Calculated properties

technetium(IV) fluoride (TcF4) in Cmce
functional: DFT (r2SCAN)
unit cell volume (Z = 4): 260.4 Å³

Hg2Cd3S4Se in R3m
functional: PET-MAD-S 1.6 (machine-learned potential)
unit cell volume (hexagonal axes, 30 atoms): 790.3 Å³

Ti2Au in I4/mmm
functional: hybrid DFT (HSE06)
unit cell volume: 101.4 Å³
number of formula units Z: 2
volume per atom: 16.90 Å³

IOF in P212121
functional: r²SCAN+rVV10
unit cell volume (12 atoms): 214.9 Å³
volume per atom: 17.91 Å³

MgCdCu4O6 in Pmm2
functional: DFT (LDA)
unit cell volume: 125.9 Å³
number of formula units Z: 1

CaSc2TiP4 in P2/m
functional: DFT (r2SCAN)
unit cell volume (8 atoms): 152.5 Å³

tellurium(VI) oxide (TeO3) in Im-3
functional: DFT (r2SCAN)
unit cell volume (Z = 8): 387.5 Å³

α-NaFeO2-type SrHfN2 in R-3m
functional: r²SCAN+rVV10
unit cell volume (hexagonal axes): 169.8 Å³
number of formula units Z: 3

Cs5AgAs2 in R-3m
functional: WC
unit cell volume (hexagonal axes): 920.8 Å³
number of atoms in the cell: 24

Cd2SSe in P-4m2
functional: Stillinger-Weber (force field)
unit cell volume: 104.9 Å³
number of formula units Z: 1

diiron carbide (Fe2C) in P42/mnm
functional: DFT (PBE)
unit cell volume: 57.96 Å³
number of formula units Z: 2
volume per atom: 9.660 Å³

BiIn12Sb3O28 in C2/m
functional: hybrid DFT (HSE06)
unit cell volume: 1076 Å³
number of formula units Z: 2

LiSrSi2 in Pnma
functional: DFT (r2SCAN)
unit cell volume (16 atoms): 356.5 Å³

TiAgAl2 in P-6m2
functional: LAK
unit cell volume: 67.67 Å³
number of atoms in the cell: 4
volume per atom: 16.92 Å³

ScCdGaC2 in P-4m2
functional: DFT (PBE)
unit cell volume: 79.40 Å³
number of formula units Z: 1

Ru3Pt in Imm2
functional: vdW-DF3-opt1
unit cell volume: 111.1 Å³
number of formula units Z: 2
volume per atom: 13.88 Å³

LiAgTe in F-43m
functional: SCAN0
unit cell volume (Z = 4): 268.7 Å³

Hf3ZrMo2N6 in R3
functional: DFT (r2SCAN)
unit cell volume (hexagonal axes, 36 atoms): 410.1 Å³
volume per atom: 11.39 Å³

In5GaAs2Sb4 in Cm
functional: HISS+SOC
unit cell volume: 743.8 Å³
number of atoms in the cell: 24

C12H12Cl4N2O2Pu in P-1
functional: r²SCAN+rVV10
unit cell volume: 402.3 Å³
number of atoms in the cell: 33

TiSi2S6 in P-31m
functional: DFT (PBEsol)
unit cell volume: 152.1 Å³
number of formula units Z: 1

CsMgAuTe2 in Cmme
functional: DFT (r2SCAN)
unit cell volume (Z = 4): 727.9 Å³

B1 gallium monophosphide
functional: DFT (PBE)
unit cell volume: 137.4 Å³
number of atoms in the cell: 8
volume per atom: 17.17 Å³

face-centered cubic elemental cadmium
functional: MACE-MPA-0 (machine-learned potential)
unit cell volume (4 atoms): 90.52 Å³
volume per atom: 22.63 Å³

Ti2BTe in R-3m
functional: DFT (r2SCAN)
unit cell volume (hexagonal axes): 195.7 Å³
number of atoms in the cell: 12

ZrNi2Hg3 in P6/mmm
functional: DFT (r2SCAN)
unit cell volume (6 atoms): 110.1 Å³
volume per atom: 18.35 Å³

scandium(III) fluoride (ScF3) in Pnma
functional: DFT (r2SCAN)
unit cell volume (Z = 4): 170.2 Å³

In4P3As in I-42m
functional: DFT (r2SCAN)
unit cell volume: 422.3 Å³
number of atoms in the cell: 16

Fe7Mn3PdNi3 in P4mm
functional: DFT (r2SCAN)
remark: doubtful
unit cell volume: 174.7 Å³
number of atoms in the cell: 14
volume per atom: 12.48 Å³

CuAg3Ge4P4S4 in R3m
functional: DFT (PBEsol)
unit cell volume (hexagonal axes, Z = 3): 982.5 Å³

Zn4S2SeTe in P4mm
functional: DFT (r2SCAN)
unit cell volume: 159.8 Å³
number of formula units Z: 1
volume per atom: 19.97 Å³

C14H16N2O2 in C2/c
functional: r²SCAN+rVV10
unit cell volume: 1176 Å³
number of atoms in the cell: 136